First-principles data

MnPtNi (P3m1, trigonal) by MACE-MPA-0 (machine-learned potential) (remark: not the ground state) → volume of the conventional unit cell (3 atoms) 41.33 Å³
TaNb2 (Cmmm, orthorhombic) by PET-OMat-S (machine-learned potential) → volume of the conventional unit cell (Z = 4) 219.4 Å³
MgPb4SSe4 (I4/m, tetragonal) by DFT (PBEsol) → volume of the conventional unit cell 526.7 Å³, number of formula units Z 2
Sb3TeSe (P2/m, monoclinic) by SG4 → volume of the conventional unit cell 280.3 Å³, number of formula units Z 2
CaGeTe2 (P4/mmm, tetragonal) by DFT (r2SCAN) → volume of the conventional unit cell 119.4 Å³, number of formula units Z 1
TaNbRu3 (Cmcm, orthorhombic) by DFT-LDA → volume of the conventional unit cell 301.7 Å³, number of formula units Z 4
BaZnGa2Sn (Imm2, orthorhombic) by DFT (r2SCAN) → volume of the conventional unit cell 240.5 Å³, number of formula units Z 2
CoAl12 (Im-3, cubic) by DFT (PBEsol) → volume of the conventional unit cell (26 atoms) 409.4 Å³
ScCuOS (R-3m, rhombohedral) by DFT (r2SCAN) → volume of the conventional unit cell (hexagonal axes, 24 atoms) 327.9 Å³
MgLaCu2Zn2 (P-3m1) by rev-vdW-DF2 → volume of the conventional unit cell (Z = 1) 111.9 Å³
perovskite RbMnF3 (Pm-3m, cubic) by SevenNet-0 (machine-learned potential) → volume of the conventional unit cell 80.53 Å³, number of formula units Z 1, volume per atom 16.11 Å³
CeYAg4In2 (P4/mmm, tetragonal) by DFT (PBEsol) → volume of the conventional unit cell 167.0 Å³, number of atoms in the cell 8, volume per atom 20.87 Å³
WMoS2Te2 (P2/m, monoclinic) by rVV10 → volume of the conventional unit cell 269.0 Å³, number of formula units Z 2, volume per atom 22.42 Å³
Sc3La (Fm-3m) by vdW-DF-cx → volume of the conventional unit cell (16 atoms) 421.3 Å³
Hf3GeO8 (Pm-3m, cubic) by PBE+U → volume of the conventional unit cell (Z = 1) 127.4 Å³
Ga3SbAs2 (P3m1, trigonal) by DFT (PBE) → volume of the conventional unit cell 155.0 Å³, number of atoms in the cell 6
rock-salt NaF (Fm-3m) by r²SCAN+D4 → volume of the conventional unit cell (Z = 4) 96.46 Å³, volume per atom 12.06 Å³
ScIn3N4 (Pm-3m, cubic) by DFT (PBEsol) → volume of the conventional unit cell (8 atoms) 98.18 Å³, volume per atom 12.27 Å³
Pd2Sn3 (P-3m1, trigonal) by HISS → volume of the conventional unit cell 105.7 Å³, number of atoms in the cell 5
Ge3Hf3N8 (P-6, hexagonal) by PET-OMAD-S (machine-learned potential) → volume of the conventional unit cell (14 atoms) 203.4 Å³, volume per atom 14.53 Å³
Ca2CdH6 (I4/mmm, tetragonal) by DFT (r2SCAN) → volume of the conventional unit cell (Z = 2) 205.0 Å³
LiBiO3 (R-3, rhombohedral) by SevenNet-l3i5 (machine-learned potential) → volume of the conventional unit cell (hexagonal axes) 392.0 Å³, number of atoms in the cell 30
Pt4GeHf (P-6m2, hexagonal) by DFT (PBEsol) → volume of the conventional unit cell 96.06 Å³, number of formula units Z 1
AlB2N3 (Amm2, orthorhombic) by rev-vdW-DF2 → volume of the conventional unit cell (Z = 4) 239.6 Å³, volume per atom 9.984 Å³
YNiAl2 (P4/mmm, tetragonal) by PET-OMAD-S (machine-learned potential) → volume of the conventional unit cell (4 atoms) 68.86 Å³
BaPdSi3 (I4mm, tetragonal) by OFR2 → volume of the conventional unit cell 195.6 Å³, number of formula units Z 2
In3AlPAs3 (P3m1, trigonal) by GFN1-xTB (tight binding) → volume of the conventional unit cell 204.8 Å³, number of formula units Z 1, volume per atom 25.60 Å³
In4GaN2Sb3 (R3m, rhombohedral) by DFT (PBEsol) → volume of the conventional unit cell (hexagonal axes, Z = 3) 745.2 Å³
C8H8BrNO2 (P21) by r²SCAN+D3(BJ) → volume of the conventional unit cell 410.7 Å³, number of formula units Z 2
hübnerite (MnWO4) by r²SCAN+U → volume of the conventional unit cell (Z = 2) 139.2 Å³
Ru4Pt2CoNiAl8 (I4/mmm, tetragonal) by PET-OMat-S (machine-learned potential) → volume of the conventional unit cell 429.8 Å³, number of formula units Z 2
Gd3(BO3)S3 (P-1, triclinic) by DFT (PBE) → volume of the conventional unit cell (Z = 2) 343.2 Å³, volume per atom 17.16 Å³